Simulation summary

Q: What does HSE06 give for a neutral Tiᵢ center in orthorhombic KTi₂F₇ (Cmmm) (30-atom cell, chemical potentials of the pure elements) (remark: doubtful: it includes the strain energy of another functional's geometry)?
A: The energy of formation is 2.70 eV.

Task: estimate the r2SCAN+U result for a neutral V(Co) center in rhombohedral BCAO (R3̄) (Co-rich).
Answer: energy of formation 3.97 eV

Q: What does r2SCAN give for a neutral V(Fe) center in rhombohedral ScFe₆Ge₄ (R3̄m) (Fe-rich)?
A: The energy of formation is 1.12 eV.

Task: estimate the r2SCAN result for a neutral V(Pd) center in C15 Laves phase BaPd₂ (Pd-rich).
Answer: energy of formation 1.61 eV

Task: estimate the PBEsol+SOC result for a neutral Sr(La) center in trigonal Sr₂Ca₄La (P3m1) (28-atom cell, chemical potentials of the pure elements).
Answer: energy of formation 0.02 eV

Q: What does r2SCAN give for a neutral Mo-on-Ta antisite in TaNbMo4P6 (P-6m2) (48-atom cell, from the pure elements)?
A: The energy of formation is 0.48 eV.

Q: What does HSE06 give for a neutral V(K) center in elpasolite-type K₂LiFeF₆ (30-atom cell, chemical potentials of the pure elements) (remark: doubtful: it includes the strain energy of another functional's geometry)?
A: The energy of formation is 6.80 eV.

Task: estimate the r2SCAN+D3(BJ)-ATM result for a neutral Hf(Pt) center in tetragonal HfPtPd₂ (P4/mmm) (32-atom cell, chemical potentials of the pure elements).
Answer: energy of formation 2.93 eV

Q: What does PBEsol give for a neutral Bᵢ center in tetragonal Ba₂CaMg₃ (P4/mmm) (24-atom cell, chemical potentials of the pure elements)?
A: The energy of formation is 1.67 eV.

Q: What does r2SCAN+rVV10 give for a neutral V(Ga) center in tetragonal Ga₂GeSe (I4̄2d) (Ga-rich)?
A: The energy of formation is 2.14 eV.

Q: What does r2SCAN+rVV10 give for a neutral V(Se) center in cubic ordered Cd₀.₇₅Zn₀.₂₅Se (P4̄3m) (Se-rich)?
A: The energy of formation is 2.75 eV.

Task: estimate the SevenNet-0+D3(BJ) (machine-learned potential) result for a neutral V(Te) center (site 1 of 6) in trigonal MgHg₂Te₃ (P3m1) (48-atom cell, chemical potentials of the pure elements).
Answer: energy of formation 0.97 eV

Task: estimate the HSE06 result for a neutral V(Pb) center (site 5 of 7) in monoclinic Pb₇SSe₅Te (Cm) (42-atom cell, chemical potentials of the pure elements) (remark: doubtful: it includes the strain energy of another functional's geometry).
Answer: energy of formation 2.52 eV

Task: estimate the r2SCAN-L result for a neutral Al interstitial in CaRhAl11 (P-1) (26-atom cell, from the pure elements) (remark: doubtful: it includes the strain energy of another functional's geometry).
Answer: energy of formation 2.33 eV

Q: What does r2SCAN give for a neutral V(Ag) center in tetragonal AgZn₂GaS₄ (I4̄) (Ag-rich)?
A: The energy of formation is 1.11 eV.

Q: What does LDA give for a neutral Hᵢ center in monoclinic Sn₃Ge₃Si (Cm) (42-atom cell, chemical potentials of the pure elements) (remark: doubtful: it includes the strain energy of another functional's geometry)?
A: The energy of formation is 0.37 eV.

Task: estimate the r2SCAN+D3(BJ)-ATM result for a neutral Seᵢ center in orthorhombic Sc₄CSe₃ (Cmmm) (32-atom cell, chemical potentials of the pure elements).
Answer: energy of formation 2.02 eV

Q: What does r2SCAN give for a neutral v(V) center in monoclinic LaV₃O₉ (P2₁/m) (vanadium-rich environment, lattice site 4f at (x, y, z) = (0.44, 0.57, 0.3))?
A: The energy of formation is 10.91 eV.

Q: What does LDA give for a neutral Te vacancy (site 3 of 3) in ZrMoSeTe3 (P3m1) (24-atom cell, from the pure elements) (remark: doubtful: it includes the strain energy of another functional's geometry)?
A: The energy of formation is 1.56 eV.

Q: What does PBEsol give for a neutral Sr vacancy in SrInP (P3m1) (27-atom cell, from the pure elements) (remark: doubtful)?
A: The energy of formation is 3.24 eV.

Q: What does LDA give for a neutral Cu(Al) center in monoclinic PtCu₂Al (C2/m) (36-atom cell, chemical potentials of the pure elements) (remark: doubtful: it includes the strain energy of another functional's geometry)?
A: The energy of formation is 1.22 eV.

Q: What does PET-MAD-S 1.6 (machine-learned potential) give for a neutral Nb(Ta) center (site 1 of 2) in hexagonal Ta₂NbV₃N₆ (P6̄) (36-atom cell, chemical potentials of the pure elements)?
A: The energy of formation is 0.19 eV.

Q: What does PET-OMAD-S (machine-learned potential) give for a neutral Nᵢ center in monoclinic Y₆PSe₃S₂ (C2/m) (36-atom cell, chemical potentials of the pure elements)?
A: The energy of formation is 0.12 eV.

Q: What does r2SCAN give for a neutral Ti vacancy in Ti3W (Fm-3m) (site 8c at 0.25 0.25 0.25, Ti-rich)?
A: The energy of formation is 0.89 eV.

Q: What does PBEsol give for a neutral Y(Rh) center in monoclinic Y₂RhSi₂ (C2/m) (30-atom cell, chemical potentials of the pure elements)?
A: The energy of formation is 2.91 eV.

Task: estimate the r2SCAN result for a neutral V(O) center in M-yttrium tantalate (C2/c) (8f (0.24, 0.47, 0.21), under oxygen-rich growth conditions).
Answer: energy of formation 6.38 eV

Task: estimate the HSE06 result for a neutral V(P) center (site 3 of 5) in orthorhombic In₃Al₃P₅As (Pmm2) (24-atom cell, chemical potentials of the pure elements) (remark: doubtful: it includes the strain energy of another functional's geometry).
Answer: energy of formation 4.39 eV

Task: estimate the r2SCAN result for a neutral Zr interstitial in Zr2AuZn (I4/mmm) (32-atom cell, from the pure elements).
Answer: energy of formation 2.42 eV

Task: estimate the PET-OMat-S (machine-learned potential) result for a neutral V(Se) center (next to 3 Li, 2 Mn and 1 Sc) in monoclinic Li₂ScMnSe₄ (P2/m) (32-atom cell, chemical potentials of the pure elements).
Answer: energy of formation 1.09 eV

Q: What does r2SCAN give for a neutral Y vacancy in Sr2YS3 (P-3m1) (24-atom cell, from the pure elements)?
A: The energy of formation is 1.86 eV.

Q: What does r2SCAN give for a neutral V(N) center in tetragonal Ca₃Ni₄Si₄N₃ (I4/mmm) (N-rich)?
A: The energy of formation is 2.51 eV.

Q: What does r2SCAN+D4 give for a neutral V(Bi) center in tetragonal ordered LiMg₀.₅Cd₀.₅Bi (P4̄m2) (24-atom cell, chemical potentials of the pure elements)?
A: The energy of formation is 2.61 eV.